Calculated properties

Ru₂ZrSi₂ in I4/mmm; DFT-r2SCAN; R at λ = 450 nm 46 %; R at λ = 550 nm 43 %; R at λ = 633 nm 44 %; R at λ = 650 nm 45 %
ZrAl₃ (101)/Ti₃Al (10-10) junction; r2SCAN+rVV10; interfacial work of separation 3.40 J/m²; shortest nearest-neighbor distance across the interface 2.50 Å; ΔΦ (ZrAl₃ relative to Ti₃Al) 0.830 eV